DFT results

Compound	Symmetry	Case	Theory	Result
Ba2PdCu	R3m	-	r2SCAN+rVV10	cell volume per atom 36 Å3/atom
RbZnSeH	R-3m, #166	-	DFT (r2SCAN)	harmonic mean of the directional hole effective masses 0.803 m_0
KCaMoCl6	P-31c	-	r2SCAN+U+rVV10	spin splitting between the valence band edges 0.99 eV; energy of the other spin channel's band edge above the conduction band minimum 0.39 eV
monoclinic NdAl3(BO3)4	C2/c, #15	-	DFT (r2SCAN)	incompressibility 198 GPa
Ba4Mg4Cu3Ag	I4mm, #107	-	PET-MAD-S 1.6 (machine-learned potential)	Hill-averaged shear modulus GH 12.86 GPa; VRH-averaged elastic modulus E 33.18 GPa; frequency of the highest optical mode at Γ in the computed cell 236.6 cm-1; Poisson's ratio from the Hill-averaged bulk and shear moduli 0.290; longitudinal wave velocity of the polycrystalline aggregate 3.166 km/s; polycrystalline shear wave velocity 1.721 km/s
HgGaAlGeAs4	P222, #16	-	DFT (r2SCAN)	incompressibility 66 GPa
Y2ZrO5	Pnma, #62	temperature: 300	Boltzmann equation in the hybrid HSE06	average κL at 300 K (HSE06, BTE) 1.60 W/m·K; phonon thermal conductivity κph at 300 K in the direction of poorest heat conduction, calculated with HSE06 1.49 W/m·K; κL,max/κL,min (HSE06, 300 K) 1.18; HSE06 average phonon linewidth-to-frequency ratio at 300 K 7.4 %; coherence fraction κC/κL at 300 K (HSE06, BTE) 44.13 %
VSe4	C2/c, #15	-	r2SCAN+rVV10 shifted to the HSE06 gap	nb(589 nm) 3.46; refractive index at 589 nm at 25° to the c axis 3.48; n(589 nm) at 45° from the a axis 3.64
La4N2S3	Pnnm	electrons	r2SCAN with spin–orbit coupling	Seebeck coefficient (1e+18 cm⁻³ doping, 900 K) -655 uV/K; Seebeck coefficient (1e+19 cm⁻³ doping, 900 K) -458 uV/K; Seebeck coefficient (1e+20 cm⁻³ doping, 900 K) -263 uV/K; Seebeck coefficient (1e+21 cm⁻³ doping, 900 K) -86 uV/K
NaCaCl3	R-3	-	DFT (r2SCAN)	shear elastic modulus 10 GPa; modulus of elasticity 28 GPa
CrSnTe3	P2_1/m, #11	-	r2SCAN+rVV10	incompressibility 33 GPa
Ti8MnGa2	Immm, #71	-	DFT (r2SCAN)	enthalpy of formation -0.2 eV per atom
La3BeAlS7	P6_3, #173	Be on the Al site (BeAl)	r2SCAN with HSE06 band edges	N_unpaired (q = +1) 0.00; N_unpaired (q = 0) 1; N_unpaired (q = -1) 0.00
Cu3TaS2Te2	Cmm2	+1.5% uniaxial strain along [010]	DFT (r2SCAN)	longest center-to-vertex distance in the S coordination polyhedron 2.367 Å; strain averaged over the two transverse directions -0.254 %
TbPtP	P-6m2, #187	-	DFT (r2SCAN)	shear elastic modulus 53.4 GPa; modulus of elasticity 142 GPa; Poisson's ratio 0.33; mass density 11.2 g cm⁻³; modulus of hydrostatic compression 132 GPa; elastic anisotropy (universal index) 0.29
B3N3H3Br3	Pnma, #62	-	r2SCAN+rVV10	formation energy relative to the convex hull 70 meV per atom; cohesive energy 4.56 eV per atom; mass density 2.73 g cm⁻³